- hexagonal MoWS4 (space group P-6m2), H interstitial (H_i): DD-RSH-CAM (+/0) defect level above the top of the valence band 1.00 eV, (+/0) defect level below the bottom of the conduction band 0.42 eV, (0/-) defect level above the top of the valence band 1.26 eV, (0/-) defect level below the bottom of the conduction band 0.17 eV